Simulation summary

With r²SCAN, we obtain for TiBe2O4 (Cmce) a G of 142 GPa and a tensile modulus of 353 GPa.
Calculations on Ga8IrY2 (P4/mmm) with r²SCAN yield a G of 47.9 GPa, a tensile modulus of 122 GPa, a Poisson coefficient of 0.27, a mass density of 7.57 g cm⁻³, a bulk modulus of 88.0 GPa and an AU of 0.23.
With r²SCAN, we obtain for AuMg2LaGe (I4mm) a G of 41.6 GPa, a tensile modulus of 104 GPa, a Poisson coefficient of 0.25, a mass density of 6.69 g cm⁻³, a bulk modulus of 70.7 GPa and an AU of 0.03.
With r²SCAN, we obtain for Sn3Co8Ti4Si (I4/mmm) a G of 98 GPa and a tensile modulus of 249 GPa.
With r2SCAN+U, we obtain for V4Ta2O9 (Pbcn) a G of 73 GPa and a tensile modulus of 191 GPa.
With r²SCAN, we obtain for Cu7Nb (Fm-3m) a G of 58 GPa and a tensile modulus of 155 GPa.
Calculations on C5H9N2O8Tm (C2221) with r2SCAN+rVV10 yield a G of 15.9 GPa, a tensile modulus of 43.0 GPa, a Poisson coefficient of 0.35, a mass density of 2.65 g cm⁻³, a bulk modulus of 46.0 GPa and an AU of 1.1.
Calculations on SbP2O7 (P2_1/c) with r²SCAN yield a G of 35.8 GPa, a tensile modulus of 86.3 GPa, a Poisson coefficient of 0.20, a mass density of 3.69 g cm⁻³, a bulk modulus of 47.6 GPa and an AU of 0.59.
With r²SCAN, we obtain for IrNb2Ta3 (Cmmm) a G of 90.8 GPa, a tensile modulus of 240 GPa, a Poisson coefficient of 0.32, a mass density of 14.8 g cm⁻³, a bulk modulus of 225 GPa and an AU of 0.02.
Calculations on Sr3ZnTa2O9 (P-3m1) with r²SCAN yield a G of 71.4 GPa, a tensile modulus of 187 GPa, a Poisson coefficient of 0.31, a mass density of 7.13 g cm⁻³, a bulk modulus of 162 GPa and an AU of 0.33.
With r²SCAN, we obtain for Zr4CS5 (C2/m) a G of 56.9 GPa, a tensile modulus of 138 GPa, a Poisson coefficient of 0.22, a mass density of 4.58 g cm⁻³, a bulk modulus of 79.4 GPa and an AU of 0.47.
With r²SCAN, we obtain for OsPr2LiO6 (P2_1/c) a G of 58.3 GPa, a tensile modulus of 150 GPa, a Poisson coefficient of 0.29, a mass density of 7.76 g cm⁻³, a bulk modulus of 114 GPa and an AU of 0.62.
Calculations on NbTaCSe2 (P3m1) with r2SCAN+rVV10 yield a G of 48.6 GPa, a tensile modulus of 119 GPa, a Poisson coefficient of 0.22, a mass density of 8.51 g cm⁻³, a bulk modulus of 56.5 GPa and an AU of 4.8.
With r²SCAN, we obtain for C14 MgCo2 (P63/mmc) a G of 54.6 GPa, a tensile modulus of 143 GPa, a Poisson coefficient of 0.31, a mass density of 5.97 g cm⁻³, a bulk modulus of 123 GPa and an AU of 0.20.
With r2SCAN+D4, we obtain for HfSe3 (P2_1/m) a G of 22 GPa and a tensile modulus of 54 GPa.
With r²SCAN, we obtain for In6Au4Ba (P-6m2) a G of 22.7 GPa, a tensile modulus of 61.4 GPa, a Poisson coefficient of 0.35, a mass density of 10.4 g cm⁻³, a bulk modulus of 69.2 GPa and an AU of 0.29.
With r²SCAN, we obtain for Ba2Cu3As4 (Ibam) a G of 33.8 GPa, a tensile modulus of 85.6 GPa, a Poisson coefficient of 0.27, a mass density of 6.36 g cm⁻³ and a bulk modulus of 61.2 GPa.
Calculations on Ba3Mo2O8 (C2) with r2SCAN+U yield a G of 25 GPa and a tensile modulus of 65 GPa.
With r²SCAN, we obtain for Gd2HfO5 (Cmcm) a G of 45 GPa and a tensile modulus of 122 GPa.
Calculations on NbAg3S4 (Pmn2_1) with r²SCAN yield a G of 9.5 GPa, a tensile modulus of 26.8 GPa, a Poisson coefficient of 0.42, a mass density of 4.83 g cm⁻³, a bulk modulus of 51.2 GPa and an AU of 0.35.
Calculations on La3N2 (P-3m1) with r2SCAN+rVV10 yield a G of 17.6 GPa, a tensile modulus of 48.3 GPa, a Poisson coefficient of 0.37, a mass density of 6.42 g cm⁻³ and a bulk modulus of 61.2 GPa.
Calculations on RuZnCa2O6 (C2/m) with r²SCAN yield a G of 44.9 GPa, a tensile modulus of 123 GPa, a Poisson coefficient of 0.37, a mass density of 4.95 g cm⁻³, a bulk modulus of 151 GPa and an AU of 1.1.
Calculations on V2TiCrO6 (R3) with r2SCAN+U yield a G of 88.9 GPa, a tensile modulus of 235 GPa, a Poisson coefficient of 0.32, a mass density of 4.87 g cm⁻³, a bulk modulus of 216 GPa and an AU of 0.17.
With r²SCAN, we obtain for RhPtAuIn (Pmmm) a G of 55.2 GPa, a tensile modulus of 151 GPa, a Poisson coefficient of 0.37, a mass density of 15.4 g cm⁻³, a bulk modulus of 187 GPa and an AU of 0.72.